DFT results

Q: What does r²SCAN give for BaCaPt4 in F-43m?
A: The bare conduction-electron plasma energy Ep is 4.16 eV, the lowest plasmon energy is 11.27 eV, the localized surface plasmon resonance quality factor −ε1/ε2 at 633 nm is 0.33, the solar energy absorption of an opaque layer is 42 %, the visible light transmittance of a 10 nm film is 25 % and the average interband ε₂ between 800 and 2500 nm is 24.

Q: What does r2SCAN with HSE06 band edges give for a Si vacancy in K2Ca6Si4O15 in P2/c, No. 13 (4g (0.22, 0.21, 0.24), in the defect's most favourable growth limit)?
A: The formation energy with the Fermi level at midgap is 2.59 eV.

Task: estimate the r²SCAN result for Cs2BiOF5 in I4mm, No. 107 (using the Cs2VOF5 cell parameters).
Answer: mean nearest-neighbour distance 2.267 angstrom and mean distance between the Bi site and its first-shell neighbors 1.927 angstrom

Q: What does r2SCAN+rVV10 give for SrInAs (strontium indium arsenide) in Pnma, No. 62?
A: The square root of the a-axis mean-square displacement of As at 298 K is 0.098 angstrom, the rms displacement of As along the b axis at 298 K is 0.130 angstrom and the rms vibrational amplitude of arsenic in the c direction at 298 K is 0.099 angstrom.

Q: What does r²SCAN give for Ba6AuScHf2Ti2O18 in Immm, No. 71?
A: The E_f is -3.12 eV/atom.

Q: What does r²SCAN give for RuAsTe in P2_1, No. 4?
A: The Ru–As nearest-neighbor distance is 2.43 angstrom and the Ru–Te nearest-neighbor distance is 2.57 angstrom.

Q: What does r2SCAN+U give for BiCu3Ni4O12 (bismuth copper nickel oxide) in Im-3, No. 204?
A: The local magnetic moment on Ni is 1.17 μ_B and the local magnetic moment on O is -0.07 μ_B.

Q: What does r²SCAN give for SrAu3Ge in P4/nmm?
A: The intraband plasma frequency is 5.11 eV, the rms electron group velocity at EF is 7.22 ×10⁵ m/s, the figure of merit ρ0λ is 14.7 ×10⁻¹⁶ Ω m², the lowest plasma frequency ωp is 4.77 eV, the largest principal value of ωp is 5.74 eV and the best-axis ρλ is 11.6 ×10⁻¹⁶ Ω m².

Task: estimate the r²SCAN result for HfAuIn intermetallic in I4/mmm, No. 139.
Answer: bare conduction-electron plasma energy Ep 4.59 eV, smallest principal Drude plasma energy ħω_p 2.89 eV, lowest plasmon energy 12.61 eV, solar energy absorption of an opaque layer 43 %, visible light transmittance of a 10 nm film 12 % and bandwidth of hyperbolic dispersion 0.00 eV

Task: estimate the HSE06 result for Bi6TiO8(PO4)2 in C2, No. 5.
Answer: net magnetic moment μ 0.00 μB per atom

Task: estimate the r2SCAN+rVV10 result for Nb2WSeS5 in Cm.
Answer: bulk modulus 53 GPa

Task: estimate the r2SCAN+rVV10 result for C8H12O2 in P2_1, No. 4.
Answer: electron band mass 22.00 m₀

Task: estimate the r²SCAN result for Ti5In4Ga intermetallic in P4/mmm, No. 123.
Answer: E_f -0.31 eV/atom

Task: estimate the r2SCAN+U result for SrZnV(PO4)2 in P-1.
Answer: elastic constant C24 -12.3 GPa, elastic constant C25 5.6 GPa, elastic constant C26 11.6 GPa, elastic constant C34 -0.4 GPa, elastic constant C35 3.8 GPa and elastic constant C36 5.0 GPa

Task: estimate the r²SCAN result for VSi2 on Ge(110).
Answer: interface energy per unit area 1.60 J/m²

Task: estimate the HSE06 result for Li6MgSn2 intermetallic in Pnnm, No. 58.
Answer: calculated Eg 0.00 eV

Task: estimate the HSE06 result for Rb4Au2ICl in P2/m, No. 10.
Answer: calculated smallest direct gap 3.28 eV, bandgap calculated with spin–orbit coupling (SOC) 3.24 eV and calculated lowest direct bandgap including spin-orbit interaction 3.24 eV

Task: estimate the r²SCAN result for Au2HPS4 in P1, No. 1 (under biaxial strain of +2% in the (001) plane).
Answer: E_strain 0.744 meV/atom and mean biaxial stress (tension positive) 0.240 GPa

Task: estimate the RPA, on RPBE's structures result for the (001) face of Mg2Ag5Sn intermetallic in P4/mmm, No. 123 (sites: 1).
Answer: adsorption energy of H2O in the random phase approximation -0.73 eV, adsorption energy of NH3 in the random phase approximation -0.99 eV and RPA adsorption energy of H2O relative to that of NH3 0.25 eV

Q: What does r²SCAN give for L12 triiron aluminide?
A: The N(EF) is 0.38 per eV per atom.

Task: estimate the r2SCAN+rVV10 result for C14H12O8Zn2 in I4_1/a, No. 88.
Answer: electron eff. mass (ab plane) 4.8 m₀ and effective mass of electrons along the crystallographic c axis 5.2 m₀

Task: estimate the r²SCAN result for TaIrPd2 intermetallic in Amm2, No. 38.
Answer: absorption cross section per unit volume of a small sphere in water from 400 to 700 nm 7.3 μm²/μm³ and absorption cross section per unit volume of a small sphere in water from 700 to 1350 nm 2.7 μm²/μm³

Task: estimate the AM05 result for V2Al3Zn3 intermetallic in C222, No. 21.
Answer: net magnetic moment μ 0.03 μB per atom

Q: What does r²SCAN give for Sm2Au9Al14 intermetallic in I4/mmm, No. 139?
A: The density ρ is 8.64 g/cm^3 and the DOS(EF) is 0.33 per eV per atom.

Task: estimate the HSE06 result for a substitutional Mg impurity at the Ga site in Ga3AlSb4 (gallium aluminum antimonide) in P-43m, No. 215.
Answer: (0/-) charge transition level above the VBM 0.02 eV and (0/-) charge transition level below the CBM 1.04 eV

Task: estimate the r2SCAN+rVV10 result for GePSe in Pnna.
Answer: volume per atom 24.4 Å³ per atom

Q: What does r2SCAN+rVV10 give for the (011) face of C12H10N2O4SZn in C2/c, No. 15 (top layer H (out of CH3), then N (out of HNO), CH (out of C2H), C (out of C2H), H, HO (out of HNO), CH2 (out of CH3) and H, from the bulk band edges)?
A: The surface electron affinity χ is 4.06 eV.

Task: estimate the r²SCAN result for the (131) surface of Hf5NbC6 in C2/m (ending in Hf5NbC6 over Hf5NbC6).
Answer: surface energy γ 1.77 J/m²

Task: estimate the r2SCAN+U shifted to the HSE06 gap result for RbCr3O5 (rubidium chromium oxide) in C2/m, No. 12.
Answer: long-wavelength refractive index 2.06, high-frequency dielectric constant ε∞ 4.23, n(589 nm) 2.11, static electronic birefringence 0.087, birefringence at a wavelength of 589 nm 0.096 and Vd 30

Task: estimate the r²SCAN result for Sc2Ti2O7 (scandium titanium oxide) in C2/m, No. 12.
Answer: density ρ 3.43 g/cm^3 and cohesive energy of the solid 6.95 eV/atom

Q: What does r2SCAN+U give for TlMnCl3 in Pnma?
A: The average manganese spin moment with its induced spin polarisation included is 5 μ_B.

Q: What does r²SCAN give for the (101) face of Mn8Cu3Ga5 intermetallic in P4/mmm, No. 123?
A: The surface energy γ is 1.32 J/m².